{"formula": "Ca2BiSb2", "sg": "Immm", "xc": "HISS", "lowest zone-center optical phonon frequency (negative if imaginary) [cm^-1]": 48.94}
{"formula": "Ru3AuAl4", "sg": "Pmmm", "xc": "r2SCAN", "4d orbital population per Ru atom (occupied states)": 7.7, "band center ε_4d − E_F of occupied Ru states [eV]": -2.31, "5d orbital population per Au atom (occupied states)": 9.5, "band center ε_5d − E_F of occupied Au states [eV]": -6.29, "3p orbital population per Al atom (occupied states)": 2.1, "band center ε_3p − E_F of occupied Al states [eV]": -4.24}
{"formula": "rhombohedral Sb", "case": "(11-20) biaxial strain, ε = -0.5%", "xc": "HSE12", "lowest zone-center optical phonon frequency (negative if imaginary) [cm^-1]": 134.3}
{"formula": "Ti3O", "sg": "P-31c", "case": "temperature: 300 K", "xc": "r2SCAN", "cutoff frequency for 50% of the phonon heat transport [cm^-1]": 115, "cutoff frequency for 90% of the phonon heat transport [cm^-1]": 217}
{"formula": "Pt7Ag5", "sg": "C2/m", "case": "(001) surface plane, slab thickness = 20.6 Å", "xc": "r2SCAN", "E_surf [J/m²]": 1.37}
{"formula": "Sc2(CN2)3", "sg": "R-3c", "case": "Sc self-interstitial (Sc_i), chemical potential limit: equilibrium with host decomposition phases", "xc": "r2SCAN with HSE06 band edges", "remark": "further charges may be stable", "formation energy in the +3 charge state with the Fermi level at the valence band maximum [eV]": -5.53, "formation energy in the +2 charge state with the Fermi level at the valence band maximum [eV]": -2.82, "formation energy in the 0 charge state with the Fermi level at the valence band maximum [eV]": 3.76, "formation energy in the -1 charge state with the Fermi level at the valence band maximum [eV]": 7.48, "formation energy in the -2 charge state with the Fermi level at the valence band maximum [eV]": 11.70}
{"formula": "MgCoNi", "sg": "Imma", "xc": "r2SCAN", "smallest cobalt–cobalt separation d_min [Å]": 2.33, "minimum cobalt–nickel bond distance d_min [Å]": 2.41, "minimum magnesium–nickel bond distance d_min [Å]": 2.77}
{"formula": "PtO2", "sg": "R-3m", "xc": "r2SCAN+rVV10", "electron effective mass for density of states calculations [m0]": 4.4, "conduction band effective density of states N_c at 300 K [cm^-3]": 2.3e+20, "energy difference between the first and second conduction bands [eV]": 1.21, "hole effective mass m_p* [m0]": 3.0, "effective hole mass for density of states calculations [m0]": 9.2, "effective density of states in the valence band at 300 K [cm^-3]": 7e+20}
{"formula": "V2OF5", "sg": "P1", "xc": "GW (G0W0 from r2SCAN)", "abs(E_VBM↑ − E_VBM↓) [eV]": 3.76, "CBM splitting between the two spin channels [eV]": 0.92, "quasiparticle weight at the valence band maximum": 0.61, "QP renormalization factor Z_CBM": 0.58}
{"formula": "Rb8In27Sb19", "sg": "C2", "xc": "r2SCAN+rVV10", "formation energy per atom [eV per atom]": -0.30}
{"formula": "SrAu2Se2", "sg": "I41/amd", "xc": "r2SCAN+rVV10", "energy spacing of the two uppermost valence bands [eV]": 0.00}
{"formula": "stannite Cu2HgSiTe4", "sg": "I-42m", "case": "(110) surface, ending in Te over 2 Cu and, on the other side, ending in HgSiTe2 over Te", "xc": "r2SCAN+rVV10", "mean surface excess energy per unit area [J/m²]": 0.57, "average isotropic surface stress (positive = tensile) [N/m]": 0.6}